Calculated properties

According to r2SCAN with HSE06's shift, melt-quenched amorphous Ge0.15Sb0.08Te0.77 (remark: a learned potential made the glass) has a refractive index at 1550 nm of 4.714.
At the r2SCAN with HSE06's shift level, melt-quenched amorphous Sb0.53Te0.28S0.19 (remark: a learned potential made the glass) shows a refractive index at 1550 nm of 4.759.
At the r2SCAN with HSE06's shift level, melt-quenched amorphous Ge0.4Se0.39S0.21 (remark: a learned potential made the glass) shows a refractive index at 1550 nm of 2.729.
At the r2SCAN with HSE06's shift level, melt-quenched amorphous Ge0.18As0.29Se0.35S0.18 (remark: a learned potential made the glass) shows a refractive index at 1550 nm of 2.680.